Computed values

At the r²SCAN level, CoRh₄ (#166) shows a volume of the unit cell (hexagonal axes) of 199.3 Å³, a number of atoms in the cell of 15 and a volume per atom of 13.29 Å³.

According to GGA-PBEsol, Hf₃MoC₂N₂ (#166) has a volume of the unit cell (hexagonal axes) of 269.4 Å³ and a number of formula units Z of 3.

At the MACE-MPA-0 (machine-learned potential) level, MgNiO₂ (#166) shows a volume of the unit cell (hexagonal axes) of 116.3 Å³, a number of formula units Z of 3 and a volume per atom of 9.688 Å³.

According to r²SCAN, Co₂PS₃ (#4) has a volume of the unit cell of 163.0 Å³, a number of atoms in the cell of 12 and a volume per atom of 13.58 Å³.

At the PET-MAD-S 1.6 (machine-learned potential) level, BaSrF₂Cl₂ (#166) shows a volume of the unit cell (hexagonal axes) of 460.4 Å³ and a number of formula units Z of 3.

At the MACE-MPA-0 (machine-learned potential) level, PbBi₂TiO₆ (#146) shows a volume of the unit cell (hexagonal axes, Z = 3) of 473.6 Å³ and a volume per atom of 15.79 Å³.

According to mBEEF, CuTeAsSe (R3m) has a volume of the unit cell (hexagonal axes) of 308.4 Å³, a number of atoms in the cell of 12 and a volume per atom of 25.70 Å³.

At the LDA level, MoNi₃ (#59) shows a volume of the unit cell of 89.20 Å³, a number of formula units Z of 2 and a volume per atom of 11.15 Å³.

At the r²SCAN level, Ti4Ni2C (Fd-3m) shows a volume of the unit cell of 1463 Å³, a number of formula units Z of 16 and a volume per atom of 13.06 Å³.

At the HSE level, titanite-type CaGe₂O₅ (#15) shows a volume of the unit cell (Z = 4) of 366.4 Å³.

According to HSE, In₂Ga₄NP₄As (#1) has a volume of the unit cell (12 atoms) of 246.8 Å³.

At the r²SCAN+rVV10 level, ordered GeSe₀.₂₅S₀.₇₅ (#2) shows a volume of the unit cell of 348.2 Å³, a number of atoms in the cell of 16 and a volume per atom of 21.76 Å³.